First-principles data

- titanium vanadium oxide (TiVO3) in R-3: r2SCAN+U total magnetic moment 0.00 μB/formula unit
- lutetium hafnium tantalum oxide (LuHfTaO6) in Cc: DFT-r2SCAN total magnetic moment 0.00 μB/formula unit
- lutetium silver selenide (LuAgSe2) in I41md: r2SCAN+rVV10 total magnetic moment 0.00 μB/formula unit
- francium copper chloride (Fr2CuCl5) in P4/mmm: DFT-PBEsol (remark: another spin order may be lower) total magnetic moment 0.54 μB/formula unit